DFT results

compound & symmetry & case & method & remark & result \\
\hline
Y2Pd3GaSi4 & P-4m2 & - & DFT (r2SCAN) & - & shear modulus of elasticity 36.2 GPa; modulus of elasticity in tension 99.4 GPa; Poisson's ratio (μ) 0.37; mass density 6.58 g cm⁻³; bulk modulus (K) 129 GPa; elastic anisotropy (universal index) 2.3 \\
ZrFe3 & R-3m & - & DFT (r2SCAN) & - & per-atom electron population of the occupied Zr(4d) states 3.1; occupied Zr 4d band center relative to the Fermi level -2.32 eV; per-atom electron population of the occupied Fe(3d) states 6.8; occupied Fe 3d band center relative to the Fermi level -2.48 eV \\
CsVPS5 & P-1 & - & r²SCAN+rVV10 & - & atomic volume 26 Å3/atom \\
Ti2InN & P63/mmc & - & DFT (r2SCAN) & - & mean CLTE (1000 K) 11.1 ppm/°C; mean CLTE (1300 K) 11.4 ppm/°C \\
BaCaCoF6 & P-31c & - & r²SCAN+U & - & fluorine electric field gradient (Vzz) 4.40 ×10²¹ V/m²; ηQ(F) 0.32 \\
Mn3Co4Al & I4/mmm & zinc-on-aluminum substitution, 1 of 4 replaced & DFT (r2SCAN) & - & ΔE_sub 1.7 eV \\
Ti2IrO5 (001) & C2/m & 9.7 Å slab & vdW-DF2 & - & surface EA 4.2 eV \\
BaP10 & Cmc21 & germanium-on-phosphorus substitution, Wyckoff site 4a, (x, y, z) = (0, 0.41, 0.22), atomic chemical potentials minimizing the defect formation energy & r²SCAN with HSE06 band edges & - & ΔEf(q = +1) with the Fermi energy at the VBM 0.36 eV; ΔEf(q = 0) with the Fermi energy at the VBM 0.96 eV; ΔEf(q = -1) with the Fermi energy at the VBM 1.79 eV \\
TiNiZn3 & Pm-3m & - & DFT (r2SCAN) & - & wavelength of the dip in R(λ) 450 nm; reflectivity at the dip 42 % \\
ordered YTe0.5S0.5 & P63/mmc & - & BEEF-vdW & without LO-TO splitting & maximum zone-center phonon frequency (no LO-TO splitting) 302 cm-1 \\
CeMn2Si2 & I4/mmm & - & DFT (r2SCAN) & - & ρ × λ (worst axis) 27.7 ×10⁻¹⁶ Ω m²; transport spin polarization Pt -19 % \\
a-Hf-Zr-O (cation ratio Hf:Zr = 54:46) & - & - & r²SCAN+rVV10 & a learned potential made the glass & ρ 7.568 g cm⁻³; modulus of elasticity in tension 146.714 GPa; average cation coordination number 6.450; mean bond length 2.113 angstrom; formation energy per atom (E_form) -3.698 eV per atom \\
Ba2LaBiO6 & C2/m & - & r²SCAN+rVV10 & - & K0 119 GPa \\
ordered K1.5Rb0.5AuP & Pm & - & WC & - & theoretical VBM–CBM gap 0.9 eV \\
BaIn2Te4 & P4/nbm & (101) surface, 5.4 Å film & DFT (r2SCAN) & - & surface EA 3.5 eV \\
BaBiF6 & R-3m & at 8 GPa & DFT-LDA & - & theoretical VBM–CBM gap 0.0 eV \\
CrAgIn8 & P4/nmm & - & DFT (r2SCAN) & - & E_f 0.0 eV per atom \\
BaAsH & P21/m & - & r²SCAN+rVV10 & - & electron effective mass at 7° from the normal to the ab plane 0.27 m_e; effective electron mass in the b direction 0.50 m_e; effective electron mass at 7° to the a direction 0.74 m_e \\
1L-WS2/Cu(110) & - & - & r²SCAN+rVV10 & - & rigid work of separation 0.946 J/m²; out-of-plane spacing between the 2D layer and the electrode 2.221 angstrom; WF of the contact 4.485 eV \\
C12H12N2O2S2Zn & Fdd2 & - & r²SCAN+rVV10 & - & avg. Bader charge (N) -1.32 e; avg. Bader charge (H) 0.08 e; avg. Bader charge (Zn) 1.12 e; avg. Bader charge (C) 0.29 e; avg. Bader charge (O) -1.25 e; avg. Bader charge (S) -0.24 e \\
ordered Nb3In0.25Al0.75 & Pmmm & uniaxially strained by +1.5% along [010] & DFT (PBEsol) & - & atomic volume 17 Å3/atom \\
ScZrTaO6 & P42nm & (001) plane strained biaxially by -2.4% & DFT (PBEsol) & - & lowest q = 0 optical phonon frequency ν_opt (minus sign if imaginary) 53.76 cm-1 \\
MgMoF5 & C2/c & - & r²SCAN+U & has imaginary modes; without LO-TO splitting & maximum zone-center phonon frequency (no LO-TO splitting) 639 cm-1 \\
AgGaTeS & Cc & - & r²SCAN+rVV10 & - & electron effective mass at 3° from the normal to the ab plane 0.13 m_e; effective electron mass at 3° to the a direction 0.14 m_e; effective electron mass in the b direction 0.15 m_e \\
CaBi2O4 & C2/m & electrons & r²SCAN+SOC & - & Seebeck coefficient S at T = 900 K and doping concentration 1e+18 cm⁻³ -574 uV/K; Seebeck coefficient S at T = 900 K and doping concentration 1e+19 cm⁻³ -377 uV/K; Seebeck coefficient S at T = 900 K and doping concentration 1e+20 cm⁻³ -189 uV/K \\
RbV5S8 & Cm & - & DFT (r2SCAN) & - & rubidium electric field gradient (Vzz) 5.08 ×10²¹ V/m²; ηQ(Rb) 0.53; unsigned quadrupole coupling constant (QCC) of Rb 16.4 MHz; highest pure quadrupole resonance frequency of rubidium 8.57 MHz \\
Mg3Rh2Pt & P4/mmm & - & DFT (r2SCAN) & - & ratio of absorption cross-section to particle volume for a small sphere suspended in water at wavelengths of 400 to 700 nm 24 μm²/μm³; ratio of absorption cross-section to particle volume for a small sphere suspended in water at wavelengths of 700 to 1350 nm 4.6 μm²/μm³ \\
LiSr2IO6 & Fm-3m & - & DFT (r2SCAN) & - & E_f -2.0 eV per atom \\
Ca2Cr2O7 & P-1 & - & r²SCAN+U & - & me* (DOS) 5.6 m_e; effective density of states in the conduction band at 300 K 3.3e+20 per cm³; energy separation to the next conduction band of the same spin 0.11 eV; energy distance to the bottom of the conduction band of opposite spin 0.94 eV; hole mass 4.4 m_e; density of states effective mass of holes 2.9 m_e \\
Mg2V2O7 & C2/c & (001) surface, ending in Mg over O & DFT (r2SCAN) & - & outward relaxation of surface Mg atoms relative to the slab center -1.08 angstrom \\
Sr7LaSi16 & Cmmm & - & r²SCAN+rVV10 & - & E_f -0.4 eV per atom \\
ordered Nb0.5Ta0.5Al & Cmmm & - & hybrid DFT (HSE06) & - & lowest q = 0 optical phonon frequency ν_opt (minus sign if imaginary) 103.3 cm-1 \\